Simulation summary

formula & space group & method & result \\
\hline
AuRbP & No. 64 & r2SCAN+rVV10 & unit cell volume (24 atoms) 662.2 Å³ \\
gallium(III) antimonide-I & - & SevenNet-l3i5+D3(BJ) (machine-learned potential) & volume of the conventional unit cell (8 atoms) 219.9 Å³; volume per atom 27.49 Å³ \\
InAg2Cu & No. 139 & r2SCAN+rVV10 & unit cell volume 132.6 Å³; number of atoms in the cell 8 \\
NiYSb & No. 194 & PET-OMat-S (machine-learned potential) & unit cell volume (Z = 2) 126.7 Å³ \\
CrMg7S8 & No. 139 & r²SCAN & unit cell volume 558.7 Å³; number of formula units Z 2; volume per atom 17.46 Å³ \\
Ba7LaO8 & Fm-3m & r2SCAN+rVV10 & unit-cell volume (Z = 4) 1300 Å³ \\
CuAu-type In0.5Ga0.5As & - & PET-OMat-S+D3(BJ) (machine-learned potential) & unit cell volume 102.8 Å³; number of atoms in the cell 4 \\
Ti9Hf2SbO24 & No. 3 & HSEsol & cell volume 753.1 Å³; number of atoms in the cell 72; volume per atom 10.46 Å³ \\
LaCaSrBaTe4 & No. 10 & GGA-PBEsol & cell volume V 278.9 Å³; number of formula units Z 1; volume per atom 34.86 Å³ \\
K3SbSe4 & R3c & HSEsol & conventional cell volume (hexagonal axes, 48 atoms) 1527 Å³ \\
Ni2Ba3O5 & No. 129 & r2SCAN+U & unit-cell volume 323.0 Å³; number of formula units Z 2 \\
IrPtZnGa & F-43m & r²SCAN & conventional cell volume 223.7 Å³; number of formula units Z 4 \\
Nb3N & No. 62 & GGA-PBEsol & unit cell volume (16 atoms) 236.2 Å³ \\
Ag5Zr & No. 12 & MACE-MPA-0 (machine-learned potential) & unit cell volume (12 atoms) 223.8 Å³ \\
In2RhMg2 & No. 139 & r²SCAN & unit cell volume 202.0 Å³; number of formula units Z 2; volume per atom 20.20 Å³ \\
V3WRu2 & P4/mmm & r²SCAN & unit-cell volume 82.27 Å³; number of formula units Z 1 \\
TlRu2(P2O7)2 & P-1 & r²SCAN & unit cell volume 266.1 Å³; number of formula units Z 1 \\
osmium(VI) fluoride & No. 148 & r2SCAN+D3(BJ) & cell volume (hexagonal axes) 285.0 Å³; number of formula units Z 3 \\
LiNaSe & No. 216 & DFT-LDA & conventional cell volume 252.3 Å³; number of atoms in the cell 12; volume per atom 21.02 Å³ \\
Nb2PSe2 & No. 11 & r²SCAN & volume of the conventional unit cell 199.5 Å³; number of formula units Z 2 \\
PtNbSi & No. 62 & r²SCAN & unit-cell volume (12 atoms) 182.3 Å³ \\
As2PI & No. 156 & PBE+D3(BJ) & conventional cell volume (12 atoms) 272.6 Å³; volume per atom 22.71 Å³ \\
La3O4I & No. 123 & r2SCAN+D3(BJ)-ATM & cell volume V (8 atoms) 166.2 Å³; volume per atom 20.78 Å³ \\
GaIn3N4 & No. 8 & MACE-MPA-0 (machine-learned potential) & volume of the conventional unit cell 239.1 Å³; number of formula units Z 2; volume per atom 14.94 Å³ \\